{"formula": "cubic RuAl(110) on cubic Y3Al5O12(110)", "xc": "r2SCAN+rVV10 with HSE06 band edges", "remark": "this method failed a lab check: a barrier's change between two metals on one substrate", "electron barrier [eV]": 2.24, "hole barrier [eV]": 4.00}
{"formula": "cubic LaSb(100) on hexagonal InGaO3(10-12)", "xc": "r2SCAN+rVV10 with HSE06 band edges", "remark": "this method failed a lab check: a barrier's change between two metals on one substrate", "electron barrier [eV]": -0.29, "hole barrier [eV]": 3.59}